Task: estimate the r²SCAN+rVV10 result for Bi(0001) on WB(112) (α-MoB structure).
Answer: interface separation energy 1.06 J/m², Young's contact angle 0 deg and metal–substrate distance 2.43 angstrom

Q: What does r²SCAN+rVV10 give for the thallium bismuth sulfide (10-14)/TbNiSb (110) interface?
A: The work of separation per unit area is 1.47 J/m² and the shortest nearest-neighbor distance across the interface is 2.32 angstrom.

Q: What does r²SCAN+rVV10 give for Pm-3m LaPd3(110) on Pm-3m FeCo(110)?
A: The work of separation per unit area is 3.80 J/m², the shortest nearest-neighbor distance across the interface is 2.49 angstrom and the work function of LaPd3 minus that of FeCo is -0.660 eV.

Q: What does r²SCAN+rVV10 give for the LaCuO2 (01-12)/aluminum nitride (10-10) interface?
A: The work of separation per unit area is 1.57 J/m², the shortest nearest-neighbor distance across the interface is 1.79 angstrom and the dipole-induced potential shift at the interface is -1.33 eV.

Task: estimate the r²SCAN+rVV10 result for the lithium fluoride (100)/cobalt aluminate (110) interface, fit 2.
Answer: work of separation per unit area 0.653 J/m², shortest nearest-neighbor distance across the interface 1.88 angstrom and dipole-induced potential shift at the interface -2.23 eV

Task: estimate the r²SCAN+rVV10 result for the lanthanum monoselenide (100)/LaOS (201) interface (remark: this method failed a lab check: work of separation).
Answer: work of separation per unit area 2.49 J/m²

Q: What does r²SCAN+rVV10 give for TiN(001) on Co-ended CoSi(111) (FeSi structure)?
A: The interface separation energy is 2.29 J/m², the W_adh (upper limit 2 × metal surface energy) is 2.29 J/m², the Young's contact angle is 74 deg and the metal–substrate distance is 1.72 angstrom.

Q: What does r²SCAN+rVV10 give for R-3m PdCoO2(0001) on R-3m SrSn2As2(0001)?
A: The work of separation per unit area is 2.59 J/m², the shortest nearest-neighbor distance across the interface is 2.48 angstrom and the work function of PdCoO2 minus that of SrSn2As2 is 0.73 eV.

Task: estimate the r²SCAN+rVV10 result for I4/mmm Mn2Au(110) on Cmcm BaPd(010).
Answer: work of separation per unit area 1.27 J/m², shortest nearest-neighbor distance across the interface 2.67 angstrom and work function of Mn2Au minus that of BaPd 2.49 eV

Task: estimate the r²SCAN+rVV10 result for the arsenic (0001)/gallium arsenide (110) interface (remark: this method failed a lab check: work of separation).
Answer: work of separation per unit area 0.25 J/m²

Task: estimate the r²SCAN+rVV10 result for the Ta4AlC3 (0001)/gold (110) interface, fit 4.
Answer: work of separation per unit area 3.91 J/m², shortest nearest-neighbor distance across the interface 2.72 angstrom and work function of Ta4AlC3 minus that of Au -0.167 eV

Q: What does r²SCAN+rVV10 give for SrO-terminated strontium titanate (001) with a tantalum (110) overlayer (remark: the interface didn't stay intact; this method failed a lab check: a work of adhesion's change between two substrates)?
A: The interface separation energy is 1.46 J/m², the W_adh (upper limit 2 × metal surface energy) is 1.46 J/m² and the Young's contact angle is 119 deg.